PBEsol+DMFT run on sillimanite (Al2SiO5), Fe_Al defect (6-fold site), 1 in every 8 substituted finished: largest lasting magnetic moment of any d shell in the paramagnetic regime = 4.717 Bohr magnetons, instantaneous d-shell moment (maximum over sites) = 4.743 Bohr magnetons
r2SCAN run on Sr3Mg2Cu2As4 (P-3m1), (0001)-oriented surface, Mg-terminated, with As beneath, from the bulk band edges finished: CBM depth below vacuum = 2.20 eV
r2SCAN run on Mn2FeAl3 (P4/mmm) (remark: metallic, and in good metals electrons carry most of the heat) finished: Pugh's ratio B/G = 1.50, longitudinal elastic wave velocity (vl) = 6.62 km/s, transverse acoustic velocity = 3.93 km/s, average sound speed v_avg = 4.36 km/s, Debye temperature TD = 548 K, κ_min = 1.4 W/(m K)
HSE06 run on TiAuIn2 (P4/mmm), uniaxial strain ∥ [001]: -3.6%, transverse dimensions constant finished: lowest ω_opt(Γ) (< 0 if imaginary) = 62.50 cm-1